Simulation summary

ScMnSi (space group P4/nmm) by r2SCAN → size of the Mn NMR quadrupolar coupling CQ 8.40 MHz, position of the highest-frequency peak in the manganese NQR spectrum 2.52 MHz, EFG tensor eigenvalue Vzz for Si 0.02 ×10²¹ V/m²
TaMo2Fe9 (space group R-3m) by r2SCAN → Ta magnetic moment -0.52 Bohr magnetons, Mo magnetic moment -0.05 Bohr magnetons
TaPt6Al (space group P4/mmm) by HSE06 → formation energy per atom -0.89 eV atom⁻¹
NbRh (space group P4/mmm) by r2SCAN → Nb 4d partial density of states at the Fermi level per eV per Nb atom 0.96, Rh 4d partial density of states at the Fermi level per eV per Rh atom 0.42
Nb4CoNi (space group P4/mcc) by r2SCAN → incompressibility 205 GPa
YbCrF6 (space group R-3) by r2SCAN+U → magnetic polarization J 0.20 T
MgIn3Sn4 (space group P4/mmm) by r2SCAN (remark: elastically unstable) → ρ 6.73 g cm⁻³
ilmenite-type SnTiO3 (space group R-3), sheet, 2 layers by rVV10 → energy of cleavage 0.34 J m-2
Hf2Ni2AlSb (space group I-42d) by HSE06 with spin–orbit coupling → Sa (undoped, 300 K) -541 μV K⁻¹, Sa (undoped, 600 K) -279 μV K⁻¹, Sa (undoped, 900 K) -223 μV K⁻¹, Seebeck tensor component Scc at 300 K without doping -166 μV K⁻¹, Seebeck tensor component Scc at 600 K without doping -292 μV K⁻¹, Seebeck tensor component Scc at 900 K without doping -265 μV K⁻¹
LaInOSe2 (space group P4/nmm), p-type transport by r2SCAN with spin–orbit coupling (remark: The undoped crystal's own electrons and holes change the coefficient by 10 μV/K or more up to 10¹⁸ per cm³ at 900 K, and the second set's often at heavier doping and lower temperature too. Those values hang on the gap, and on giving electrons and holes the same relaxation time. r2SCAN usually makes a gap too narrow. HSE06 gives these bands a gap of 1.59 eV) → maximum power factor divided by relaxation time at 300 K with a Seebeck coefficient magnitude of at least 100 μV/K 3.2 ×10¹⁰ W/(m K² s)
Zr3NiIr2Ga3 (space group P-62m) by r2SCAN → Ni–Ga nearest-neighbor distance 2.50 Å, Ir–Ga nearest-neighbor distance 2.72 Å, Zr–Ir nearest-neighbor distance 2.77 Å
Cs2Sn(IO3)6 (space group R-3), T = 600 K by r2SCAN → cutoff frequency for 50% of the phonon heat transport 28 cm-1, cutoff frequency for 90% of the phonon heat transport 160 cm-1
monolayer WS2/Ta (100) by r2SCAN+rVV10 (remark: the sheet didn't stay whole) → unrelaxed work of separation W_sep 2.431 J m-2, interlayer distance 2.195 Å, contact work function 3.920 eV, change in vacuum level upon adsorption of the 2D material 0.568 eV
Cs2KInSb2 (space group Ibam) by r2SCAN+rVV10 → size of the K NMR quadrupolar coupling CQ 3.29 MHz, position of the highest-frequency peak in the potassium NQR spectrum 1.81 MHz, EFG tensor eigenvalue Vzz for In -0.60 ×10²¹ V/m², η of the EFG at In 0.77, size of the In NMR quadrupolar coupling CQ 11.1 MHz, position of the highest-frequency peak in the indium NQR spectrum 1.76 MHz
NaCu3Te2 (space group R-3m) by HSE06 (remark: doubtful: this method may have relaxed the cell to another structure than the given one) → calculated electronic band gap 1.05 eV
P42/mnm IrO2(110) on Pbca ZnSb(001) by r2SCAN+rVV10 → smallest cross-interface atomic separation 1.90 Å, interface dipole 1.32 eV
Sr5(BO3)3Br (space group C2221) by r2SCAN → static dielectric constant ε0 10.4
Mn2Pd7Au3 (space group Fmmm) by r2SCAN → electronic density of states N(EF) with SO coupling 0.54 per eV per atom
VIrGe (space group F-43m), T = 600 K by r2SCAN → size of cubic forces relative to harmonic forces in per cent for classical thermal motion 19, percentage contribution of four-phonon processes to the scattering of heat-carrying phonons 7, coherence contribution to lattice thermal conductivity in percent 1
Y3BiO6 (space group R-3) by r2SCAN → elastic stiffness constant C33 201.2 GPa, elastic stiffness constant C44 55.77 GPa, Poisson's ratio (Voigt–Reuss–Hill average) 0.325, longitudinal wave velocity of the polycrystalline aggregate 5.955 km/s, S-wave velocity of the polycrystalline material 3.033 km/s, θD from elastic constants 405.3 K
W7Mo5 (space group C2/m) by r2SCAN → elastic tensor component C46 0.2 GPa
MgZnSe2 (space group Cm) by r2SCAN+rVV10 and r2SCAN → elastic tensor component C46 7.1 GPa
AuTeI (space group P21/c) by HSE06 with spin–orbit coupling → relaxation-time-normalized electrical conductivity of the undoped crystal at 600 K 0.00019 ×10¹⁸ per Ω m s, relaxation-time-normalized electrical conductivity of the undoped crystal at 900 K 0.012 ×10¹⁸ per Ω m s
monolayer MoxW1−xSe2 (x = 0.25) stacked on monolayer PtTe2 by HSE06 with r2SCAN's spin-orbit shift → calculated band gap of PtTe2 0.646 eV, calculated band gap of Mo0.25W0.75Se2 1.74 eV
BeAl2GeN4 (space group Pmn21), temperature: 300 by Boltzmann equation in PET-MAD, on a structure that the potential relaxed and DFT didn't → coherence (tunnelling) conductivity normalised to total κL at 300 K (BTE, MLIP force constants) 0.25 %, 4-phonon scattering normalised by total scattering for heat-transporting modes at 300 K (phonon Boltzmann equation, MLFF) 1.3 %, phonon mean free path at 50% cumulative lattice thermal conductivity at 300 K (BTE, machine-learning potential) 234.6 nm, lattice thermal conductivity along the a axis at 300 K from the Boltzmann transport equation with a machine learning interatomic potential 75.74 W m-1 K-1, κ_lat along the b axis at 300 K from the phonon Boltzmann equation with a machine-learned potential 73.62 W m-1 K-1, MLIP-based BTE lattice thermal conductivity along c at 300 K 64.44 W m-1 K-1
Fe2Pd6Al (space group Fmmm) by r2SCAN → EFG tensor eigenvalue Vzz for Fe 2.66 ×10²¹ V/m², η of the EFG at Fe 0.20, EFG tensor eigenvalue Vzz for Al 0.02 ×10²¹ V/m²
BaHoFe4O7 (space group P1) by r2SCAN+U → mean Bader atomic volume of barium 24.2 Å^3, mean Bader atomic volume of holmium 13.1 Å^3, mean Bader atomic volume of iron 10.7 Å^3, mean Bader atomic volume of oxygen 14.2 Å^3
Ba3(CN2)2 (space group Immm) by r2SCAN → elastic tensor component C44 25.9 GPa, elastic tensor component C55 24.6 GPa, elastic tensor component C66 28.1 GPa
Ta3Nb5Mo4 (space group I4/mmm) by HSE03 → volume per atom 17.0 Å^3/atom
Ca3Mn2P4 (space group C2/m) by r2SCAN → volume per atom 20.6 Å^3/atom
Ti5TaAl6 (space group Cmmm), neutral Ti vacancy (next to 8 Al and 4 Ti), 36-atom cell, from the pure elements by r2SCAN+SOC → formation enthalpy 2.14 eV
Ca3Ga3Ge2SbO14 (space group P321) by HSE06 (remark: without LO-TO splitting) → highest-frequency Γ mode without LO–TO splitting 844 cm-1